* C₃H₃Cu₃I₃N₃ (Pnma): r2SCAN+rVV10 formation enthalpy -0.06 eV per atom
* LaSbSrTe (R3m), La monovacancy (VLa), at the allowed chemical potentials that minimize its formation energy: r2SCAN+rVV10 with HSE06 band edges (remark: further charges may be stable) formation energy with the Fermi level at midgap 2.90 eV
* Al₂S₆Zn₃ (R3), (112̄0) slab: r²SCAN surface energy per unit area 0.61 J/m^2
* HoRh (100)/TiAl₃ (001) junction: r2SCAN+rVV10 interface separation energy 4.18 J/m^2, shortest nearest-neighbour distance across the interface 2.37 Å, work function of HoRh minus that of TiAl₃ -0.23 eV
* YNiRhGa2 (I-4m2): r²SCAN principal EFG component V_zz at the Rh site -2.04 ×10²¹ V/m², Rh quadrupolar asymmetry parameter η_Q 0.00, principal EFG component V_zz at the Ga site -2.78 ×10²¹ V/m², Ga quadrupolar asymmetry parameter η_Q 0.00, magnitude of e²qQ/h at the Ga site 11.5 MHz, Ga NQR frequency ν_NQR (highest line) 5.76 MHz
* Ca9Bi3N2 (P-3m1): r2SCAN+rVV10 CIELAB lightness L* 55, a* (CIELAB colour) 0.00, CIELAB b* (+ yellow, − blue) -19, metric chroma C*_ab 19
* Cs₂LiS₄V (Fddd): r2SCAN+rVV10 rms displacement of V along the a axis at 298 K 0.108 Å, rms displacement of V along the b axis at 298 K 0.136 Å, 298 K rms displacement ⟨u_c²⟩^(1/2) of vanadium atoms 0.140 Å, rms displacement of S along the a axis at 298 K 0.135 Å, rms displacement of S along the b axis at 298 K 0.168 Å, 298 K rms displacement ⟨u_c²⟩^(1/2) of sulfur atoms 0.167 Å
* Ga₀.₉₃₃Ru₀.₀₆₇As (F4̄3m), disordered solid solution: r²SCAN volume per atom 22.6 Å3/atom
* AtBiO₂Pb (I4mm): r2SCAN shifted to the HSE06 gap calculated absorption onset energy minus bandgap 0.55 eV, direct optical absorption coefficient α at λ = 589 nm 0.00 per μm, ideal solar cell efficiency η (thickness L = 0.5 μm, direct absorption) 10.6 %
* GaAs (110)/cubic ZnS (110) stack: r2SCAN+rVV10 with HSE06 band edges valence band offset E_v(GaAs) − E_v(ZnS) 1.69 eV, conduction band offset E_c(GaAs) − E_c(ZnS) -0.40 eV
* zinc indium selenide (R3m): r2SCAN+rVV10 NN Zn–Se separation 2.41 Å, NN In–Se separation 2.56 Å
* Pt₃S₈Sn (P3̄m1): r2SCAN+D3(BJ)-ATM+SOC volume per atom 20.2 Å3/atom
* AgLaSnTe₃ (Cmcm): r2SCAN+rVV10 CBM effective mass 0.40 m_e
* Hf₀.₇Mg₀.₃O₁.₀₂N₀.₄₆ glass: r2SCAN+rVV10 (remark: a learned potential made the glass) density 8.259 g/cc, elastic modulus 144.669 GPa, avg. CN of cations 5.477, mean bond length ⟨d⟩ 2.101 Å, formation energy per atom (E_form) -2.880 eV per atom
* Sc2SnO2 (I4/mmm), neutral Sn vacancy, Sn-rich: r²SCAN defect formation enthalpy ΔH_f 0.88 eV
* InGaAlN3 (P-4m2), Pmm2 order with 40% unlike pairs: mBEEF (remark: doubtful: it includes the strain energy of another functional's geometry) relative energy vs. the Pmm2 ordering with 60% heteroatomic pairs 4.324 meV per atom